When In on the Al site (InAl) in langasite-type Ca3Al3Si2NbO14 (1-in-6 replacement) is calculated with r2SCAN+rVV10, the calculated largest gap near EF is 4.244 eV and the calculated E_gap (HOMO-LUMO) is 4.244 eV.
When Y on the La site (YLa) in a sheet of LaFI2 (1-in-9 replacement) is calculated with HSEsol, the calculated largest gap near EF is 3.707 eV and the calculated E_gap (HOMO-LUMO) is 3.707 eV.